Calculated properties

Task: estimate the r²SCAN+rVV10 result for glassy Si₀.₈Zn₀.₁₂P₀.₀₈O₁.₉₂ (remark: a learned potential made the glass; the cells have voids).
Answer: vibrational contribution to the entropy at room temperature 1.84 k_B per atom and ZPE 101 meV/atom

Q: What does r²SCAN+rVV10 give for glassy Si-H (34 at.% H, balance Si, mass density 2.067 g cm⁻³) (remark: a learned potential made the glass)?
A: The vibrational contribution to the entropy at room temperature is 1.90 k_B per atom and the ZPE is 111 meV/atom.

Task: estimate the r²SCAN+rVV10 result for glassy HfAlOxNy (Hf:Al = 88:12, O:N = 50:50) (remark: a learned potential made the glass).
Answer: vibrational contribution to the entropy at room temperature 2.41 k_B per atom and ZPE 70.0 meV/atom

Q: What does DFT-r2SCAN give for melt-quenched amorphous Ni₀.₇₅Mo₀.₁P₀.₁₅ (remark: a learned potential made the glass)?
A: The vibrational contribution to the entropy at room temperature is 3.51 k_B per atom and the ZPE is 38.6 meV/atom.